r2SCAN+U and HSE06 run on magnesium iron chromium oxide (MgFeCr4O8) [Cm, No. 8] finished: elastic modulus c46 = 24.7 GPa